Computed values

[optB88-vdW] Sc2InGaN4 in P3m1: unit cell volume = 113.1 Å³, number of atoms in the cell = 8